{"formula": "CuIrZr2", "sg": "Fm-3m", "xc": "DFT (r2SCAN)", "density [g/cc]": 10.32, "cohesion energy [eV per atom]": 6.15, "density of states at the Fermi level [per eV per atom]": 0.78}
{"formula": "Zr5Mg3", "sg": "I4/mmm", "xc": "DFT (r2SCAN)", "density [g/cc]": 4.90, "cohesion energy [eV per atom]": 4.12, "density of states at the Fermi level [per eV per atom]": 0.90}
{"formula": "tetragonal ZrOS", "xc": "DFT (r2SCAN)", "density [g/cc]": 5.60, "energy above the lowest-energy combination of other phases [meV atom⁻¹]": 29, "cohesion energy [eV per atom]": 6.60, "measured": "ZrOS (cubic, P213): density = 4.87 g/cm³"}
{"formula": "AcThNi4", "sg": "P4/nmm", "xc": "DFT (r2SCAN)", "density [g/cc]": 10.14, "energy above the lowest-energy combination of other phases [meV atom⁻¹]": 54, "cohesion energy [eV per atom]": 4.96, "density of states at the Fermi level [per eV per atom]": 0.42}
{"formula": "W2HI2Br3", "sg": "Ama2", "xc": "r²SCAN+U+rVV10", "density [g/cc]": 5.73}
{"formula": "K2NiO4", "sg": "Immm", "xc": "r²SCAN+U", "density [g/cc]": 2.62, "energy above the lowest-energy combination of other phases [meV atom⁻¹]": 245}
{"formula": "PdCs2P2", "sg": "Cmcm", "xc": "r²SCAN+rVV10", "density [g/cc]": 4.85, "energy above the lowest-energy combination of other phases [meV atom⁻¹]": 259, "cohesion energy [eV per atom]": 3.03, "density of states at the Fermi level [per eV per atom]": 0.63}
{"formula": "MoS3", "sg": "P-1", "xc": "r²SCAN+rVV10", "density [g/cc]": 3.80, "energy above the lowest-energy combination of other phases [meV atom⁻¹]": 268, "cohesion energy [eV per atom]": 4.28}